Crystal & Symmetry & Method & Result \\
\hline
Cu$_{15}$Au$_{4}$Ge & No. 123 & r²SCAN & energy above hull 10 meV/atom; cohesive energy 3.82 eV/atom; states at Fermi level 0.32 per eV per atom; unenhanced Sommerfeld coefficient 15.2 mJ/(mol K²); density 11.67 g/cm³; formation energy with spin-orbit coupling -0.033 eV/atom \\
Cr$_{2}$Ni$_{5}$Rh$_{2}$ & No. 12 & r²SCAN & energy above hull 86 meV/atom; cohesive energy 4.55 eV/atom; states at Fermi level 1.10 per eV per atom; unenhanced Sommerfeld coefficient 23.40 mJ/(mol K²); density 9.45 g/cm³ \\